DFT results

We ran r2SCAN meta-GGA on Al in an interstitial position (Al(i)) in GaCo5 in C2/m, no. 12 and found that its change in total magnetic moment of the cell on adding one Al atom is -0.65 Bohr magnetons.